{"formula": "WMoSe4", "sg": "Cmm2", "case": "Mo on W's site, in the growth that favours it most", "xc": "r2SCAN+rVV10 with HSE06 band edges", "defect formation energy ΔH_D,q (q = 0, E_F = E_V) [eV]": -0.03, "defect formation energy ΔH_D,q (q = -2, E_F = E_V) [eV]": 3.75}
{"formula": "SrGa2As2", "sg": "P2/m, no. 10", "case": "Sr vacancy, Wyck. 1a, frac. coords. 0 0 0, most defect-favoring growth limit", "xc": "r2SCAN with HSE06 band edges", "remark": "further charges may be stable", "defect formation energy ΔH_D,q (q = -2, E_F = E_V) [eV]": 1.32}
{"formula": "Ba3Sn2", "sg": "P43212", "case": "Sn vacancy, in the growth that favours it most", "xc": "r2SCAN with HSE06 band edges", "defect formation energy ΔH_D,q (q = +2, E_F = E_V) [eV]": 0.62, "defect formation energy ΔH_D,q (q = +1, E_F = E_V) [eV]": 1.30, "defect formation energy ΔH_D,q (q = 0, E_F = E_V) [eV]": 2.04}
{"formula": "rutile HfO2", "sg": "P42/mnm", "case": "interstitial Hf, in the growth that favours it most", "xc": "r2SCAN with HSE06 band edges", "remark": "further charges may be stable", "defect formation energy ΔH_D,q (q = +4, E_F = E_V) [eV]": -12.37, "defect formation energy ΔH_D,q (q = +3, E_F = E_V) [eV]": -8.56, "defect formation energy ΔH_D,q (q = +2, E_F = E_V) [eV]": -4.64, "defect formation energy ΔH_D,q (q = 0, E_F = E_V) [eV]": 4.66, "defect formation energy ΔH_D,q (q = -1, E_F = E_V) [eV]": 9.81}
{"formula": "Ba2AlSbSe5", "sg": "Cmc21", "case": "Al vacancy, in the growth that favours it most", "xc": "r2SCAN+rVV10 with HSE06 band edges", "remark": "further charges may be stable", "defect formation energy ΔH_D,q (q = +1, E_F = E_V) [eV]": 0.71, "defect formation energy ΔH_D,q (q = -1, E_F = E_V) [eV]": 1.97, "defect formation energy ΔH_D,q (q = -2, E_F = E_V) [eV]": 2.49, "defect formation energy ΔH_D,q (q = -3, E_F = E_V) [eV]": 3.18}
{"formula": "bismuth selenite", "sg": "P2_1/c, no. 14", "case": "S substituting for O, 4e site, x = 0.06, y = 0.05, z = 0.43, in the growth limit that most favours the defect", "xc": "r2SCAN with HSE06 band edges", "remark": "further charges may be stable", "defect formation energy ΔH_D,q (q = +4, E_F = E_V) [eV]": -2.65, "defect formation energy ΔH_D,q (q = +3, E_F = E_V) [eV]": -0.85, "defect formation energy ΔH_D,q (q = +2, E_F = E_V) [eV]": 0.67, "defect formation energy ΔH_D,q (q = +1, E_F = E_V) [eV]": 2.35, "defect formation energy ΔH_D,q (q = 0, E_F = E_V) [eV]": 3.23}
{"formula": "alpha-SnS", "sg": "Pnma", "case": "Li on Sn's site, in the growth that favours it most", "xc": "r2SCAN+rVV10 with HSE06 band edges", "defect formation energy ΔH_D,q (q = 0, E_F = E_V) [eV]": 0.99, "defect formation energy ΔH_D,q (q = -1, E_F = E_V) [eV]": 0.99}
{"formula": "2H-MoS2", "sg": "P63/mmc", "case": "interstitial Al, in the growth that favours it most", "xc": "r2SCAN+rVV10 with HSE06 band edges", "remark": "further charges may be stable", "defect formation energy ΔH_D,q (q = +3, E_F = E_V) [eV]": 1.24, "defect formation energy ΔH_D,q (q = +2, E_F = E_V) [eV]": 1.38, "defect formation energy ΔH_D,q (q = +1, E_F = E_V) [eV]": 1.83, "defect formation energy ΔH_D,q (q = 0, E_F = E_V) [eV]": 3.21}
{"formula": "AgBiP2Se6", "sg": "R-3, no. 148", "case": "I substituting for Se, Wyckoff site 18f, x = 0.0, y = 0.37, z = 0.63, optimal growth conditions for forming this defect", "xc": "r2SCAN+rVV10 with HSE06 band edges", "remark": "further charges may be stable", "defect formation energy ΔH_D,q (q = +1, E_F = E_V) [eV]": 0.79, "defect formation energy ΔH_D,q (q = 0, E_F = E_V) [eV]": 1.86, "defect formation energy ΔH_D,q (q = -1, E_F = E_V) [eV]": 2.92}
{"formula": "Sr2(CN2)Cl2", "sg": "C2/m, no. 12", "case": "N on the Cl site, optimal growth conditions for forming the defect", "xc": "r2SCAN with HSE06 band edges", "remark": "further charges may be stable", "defect formation energy ΔH_D,q (q = +1, E_F = E_V) [eV]": 2.52, "defect formation energy ΔH_D,q (q = 0, E_F = E_V) [eV]": 3.51, "defect formation energy ΔH_D,q (q = -1, E_F = E_V) [eV]": 6.04, "defect formation energy ΔH_D,q (q = -2, E_F = E_V) [eV]": 9.57}
{"formula": "copper tantalum telluride", "sg": "P-43m, no. 215", "case": "Ta vacancy, optimal growth conditions for forming the defect", "xc": "r2SCAN+rVV10 with HSE06 band edges", "defect formation energy ΔH_D,q (q = -2, E_F = E_V) [eV]": 3.75, "defect formation energy ΔH_D,q (q = -3, E_F = E_V) [eV]": 5.71, "defect formation energy ΔH_D,q (q = -4, E_F = E_V) [eV]": 7.92}
{"formula": "Tl3SbS3", "sg": "R3m, no. 160", "case": "Sb vacancy, optimal growth conditions for forming the defect", "xc": "r2SCAN+rVV10 with HSE06 band edges", "remark": "further charges may be stable", "defect formation energy ΔH_D,q (q = +3, E_F = E_V) [eV]": 0.43, "defect formation energy ΔH_D,q (q = +2, E_F = E_V) [eV]": -0.12, "defect formation energy ΔH_D,q (q = +1, E_F = E_V) [eV]": 0.14, "defect formation energy ΔH_D,q (q = -1, E_F = E_V) [eV]": 2.07, "defect formation energy ΔH_D,q (q = -2, E_F = E_V) [eV]": 3.83, "defect formation energy ΔH_D,q (q = -3, E_F = E_V) [eV]": 4.70}
{"formula": "cubic zirconium oxysulfide", "case": "S interstitial, optimal growth conditions for forming the defect", "xc": "r2SCAN with HSE06 band edges", "defect formation energy ΔH_D,q (q = +2, E_F = E_V) [eV]": 2.15, "defect formation energy ΔH_D,q (q = +1, E_F = E_V) [eV]": 2.99, "defect formation energy ΔH_D,q (q = 0, E_F = E_V) [eV]": 3.57, "defect formation energy ΔH_D,q (q = -1, E_F = E_V) [eV]": 7.14, "defect formation energy ΔH_D,q (q = -2, E_F = E_V) [eV]": 9.37}
{"formula": "BiGa2S4", "sg": "P4/nnc, no. 126", "case": "F substituting for S, optimal growth conditions for forming the defect", "xc": "r2SCAN with HSE06 band edges", "remark": "further charges may be stable", "defect formation energy ΔH_D,q (q = +1, E_F = E_V) [eV]": -0.71, "defect formation energy ΔH_D,q (q = 0, E_F = E_V) [eV]": 1.65, "defect formation energy ΔH_D,q (q = -1, E_F = E_V) [eV]": 3.55}
{"formula": "CdCON2H4Cl2", "sg": "P-1, no. 2", "case": "Cl interstitial, reservoirs: phases into which the host would decompose", "xc": "r2SCAN+rVV10 with HSE06 band edges", "defect formation energy ΔH_D,q (q = +1, E_F = E_V) [eV]": 1.25, "defect formation energy ΔH_D,q (q = 0, E_F = E_V) [eV]": 3.15, "defect formation energy ΔH_D,q (q = -1, E_F = E_V) [eV]": 4.86}
{"formula": "BaMg5As4", "sg": "P-3m1", "case": "La on Ba's site, in the growth that favours it most", "xc": "r2SCAN with HSE06 band edges", "defect formation energy ΔH_D,q (q = +1, E_F = E_V) [eV]": -1.12, "defect formation energy ΔH_D,q (q = 0, E_F = E_V) [eV]": 0.24}